Simulation summary

DFT-LDA predicts that GaInN2 (P3m1) has a unit-cell volume of 104.1 Å³ and a number of formula units Z of 2.